Simulation summary

Bi₃SbSeTe₅ (P1, triclinic) by PBE+D3(BJ) => unit cell volume 325.3 Å³, number of atoms in the cell 10